{"compound": "S₀.₈₅In₀.₁Ge₀.₀₅ glass", "method": "r2SCAN+rVV10", "remark": "a learned potential made the glass", "S_vib at room temperature [k_B per atom]": 3.96, "ZPE [meV atom⁻¹]": 40.9}
{"compound": "amorphous Ti75Ta25 oxide", "method": "r2SCAN+rVV10", "remark": "a learned potential made the glass", "S_vib at room temperature [k_B per atom]": 2.16, "ZPE [meV atom⁻¹]": 74.0}
{"compound": "Hf₀.₆Y₀.₃₄Nb₀.₀₆O₁.₈₆ glass", "method": "r2SCAN+rVV10", "remark": "a learned potential made the glass", "S_vib at room temperature [k_B per atom]": 2.49, "ZPE [meV atom⁻¹]": 65.0}
{"compound": "amorphous Ge25Se60Te15", "method": "r2SCAN+rVV10", "remark": "a learned potential made the glass", "S_vib at room temperature [k_B per atom]": 5.05, "ZPE [meV atom⁻¹]": 26.6}